Computed values

At the r2SCAN+rVV10, calibrated level, CoSn6IrF6 (space group R-3) shows an isomer shift of ¹¹⁹Sn of 2.59 mm/s.